Simulation summary

compound	space group	theory	result
RbKUO4	I4mm	r²SCAN with spin–orbit coupling	spin-orbit splitting energy Δ0 of the valence band 1.53 eV; energy separation of the spin-split valence bands 0.00 meV; valence-band spin-splitting strength αv 0.06 eV Å; conduction-band spin splitting Δc 0.00 meV
RbLi2AcSb2	P-3m1	r²SCAN with spin–orbit coupling	spin-orbit splitting energy Δ0 of the valence band 0.62 eV; energy separation of the spin-split valence bands 0.00 meV; valence-band spin-splitting strength αv 0.00 eV Å; conduction-band spin splitting Δc 0.00 meV; conduction-band spin-splitting constant α 0.00 eV Å
ZrRhAs	F-43m	r²SCAN with spin–orbit coupling	spin-orbit splitting energy Δ0 of the valence band 0.16 eV; energy separation of the spin-split valence bands 0.00 meV; conduction-band spin splitting Δc 0.00 meV
TiLi2Se3	C2/m	r²SCAN with spin–orbit coupling	spin-orbit splitting energy Δ0 of the valence band 0.43 eV; energy separation of the spin-split valence bands 0.00 meV; valence-band spin-splitting strength αv 0.00 eV Å; conduction-band spin splitting Δc 0.00 meV; conduction-band spin-splitting constant α 0.00 eV Å